Within DFT (r2SCAN), the Be_Al–Y_Al center in wurtzite aluminium nitride [#186] is found to have a transition level ε(0/1−) measured from the VBM of 0.69 eV.
plutonium diselenide (PuSe2) [#129] (biaxial ε_∥ = +0.5%, (001) plane) was studied in MACE-MPA-0 (machine-learned potential), where its volume per atom equals 23 Å³/atom.
Within r2SCAN+rVV10, Mg2CdBr6·12H2O [#148] is found to have a shear elastic modulus of 4.4 GPa, an elastic modulus (E) of 12.0 GPa, a Poisson's coefficient ν of 0.36, a mass density of 2.65 g/cm³, a hydrostatic bulk modulus of 11.0 GPa and a universal anisotropy index A^U of 2.1.
SrNi2In [#51] was studied in DFT (r2SCAN), where its Fermi-level DOS projected onto Sr 4d orbitals (per eV per Sr atom) equals 0.37, its Fermi-level DOS projected onto Ni 3d orbitals (per eV per Ni atom) equals 0.86, its Fermi-level DOS projected onto In 5s orbitals (per eV per In atom) equals 0.044 and its Fermi-level DOS projected onto In 5p orbitals (per eV per In atom) equals 0.57.
Within DFT (r2SCAN), BaAg5In [#119] is found to have a density of electronic states at ε_F of 0.31 per eV per atom.
V2Mo3Cr [#65] was studied in DFT (r2SCAN), where its 3d orbital population per V atom (occupied states) equals 3.9, its mean energy of the filled vanadium 3d states measured from the Fermi level equals -1.79 eV, its 4d orbital population per Mo atom (occupied states) equals 5.3, its mean energy of the filled molybdenum 4d states measured from the Fermi level equals -2.43 eV, its 3d orbital population per Cr atom (occupied states) equals 5.1 and its mean energy of the filled chromium 3d states measured from the Fermi level equals -1.98 eV.
Within B3LYP, corundum-type Mg4Ta2O9 [P-3c1] (+0.75% biaxial strain in the (0001) plane) is found to have a theoretical lowest direct bandgap of 6.184 eV.
Sb11S18 [P1] was studied in r2SCAN+rVV10, where its volume per atom equals 25 Å³/atom.
the (100) BaPt2Al2 surface [#129] (8.9 Å thick) was studied in r2SCAN+SOC, where its E_surf equals 0.9 J m⁻².
The As_Ga–As_Ga center in zinc-blende gallium monoarsenide was studied in DFT (r2SCAN), where its metastable transition level ε(2+/1+) measured from the VBM equals 0.48 eV.
Within DFT (r2SCAN), ScHf2Zn6 [#191] is found to have a width of the hyperbolic region of 0.00 eV and an interband ε_2 averaged over 800–2500 nm of 24.
Ba3ZrF10 [#63] was studied in DFT (r2SCAN), where its frequency of the strongest IR mode equals 438 cm⁻¹, its infrared intensity I_IR of the strongest IR-active phonon equals 543 km/mol, its infrared intensity sum equals 3778 km/mol and its highest infrared-active longitudinal optical mode frequency equals 548 cm⁻¹.
YCu6Ge2 [#123] was studied in DFT (r2SCAN), where its density of electronic states at ε_F equals 0.34 per eV per atom.
FeSc2NpO8 [Cmmm] was studied in r2SCAN+U, where its T_MFA equals 27 K and its Weiss temperature θ_W equals -5.0 K.
Within CHGNet 0.3.0 (machine-learned potential), ordered HgS0.5Te0.5 [#156] (remark: doubtful: it relaxed to a cell whose proportions differ from the given one's by over 8%) is found to have a volume per atom of 31 Å³/atom.
VP4O12 [#15] was studied in r2SCAN+U, where its E_above_hull equals 19 meV per atom and its mass density equals 2.91 g/cm³.